Calculations on Ni3Mn(PO4)4 [Pm] with r²SCAN+U yield a number of 2p electrons per oxygen atom in filled states of 5.0 and an E_F-referenced center of mass of the occupied O 2p partial DOS of -3.52 eV.
Calculations on Sr₂Ir₅B₄ [Fmmm] with r²SCAN yield a number of 5d electrons per iridium atom in filled states of 8.0, an E_F-referenced center of mass of the occupied Ir 5d partial DOS of -3.20 eV, a number of 2p electrons per boron atom in filled states of 2.6 and an E_F-referenced center of mass of the occupied B 2p partial DOS of -4.15 eV.
Calculations on Ba₂CeThN₄ [P2/m] with r²SCAN yield a number of 6d electrons per thorium atom in filled states of 1.9, an occupied Th 6d band center relative to the valence band maximum of -2.03 eV, a number of 5f electrons per thorium atom in filled states of 0.6, an occupied Th 5f band center relative to the valence band maximum of -1.20 eV, a number of 2p electrons per nitrogen atom in filled states of 4.2 and an occupied N 2p band center relative to the valence band maximum of -1.43 eV.
Calculations on KCoRhF6 [P312] with r²SCAN+U yield a number of 3p electrons per potassium atom in filled states of 6.0, an occupied K 3p band center relative to the valence band maximum of -11.41 eV, a number of 3d electrons per cobalt atom in filled states of 7.1, an occupied Co 3d band center relative to the valence band maximum of -2.52 eV, a number of 4d electrons per rhodium atom in filled states of 7.1 and an occupied Rh 4d band center relative to the valence band maximum of -1.75 eV.